With HSE06, we obtain for ZrAu5Sb (No. 123) a unit cell volume of 143.6 Å³ and a number of formula units Z of 1.
With r²SCAN, we obtain for TaMo7 (No. 71) a unit cell volume of 254.3 Å³ and a number of atoms in the cell of 16.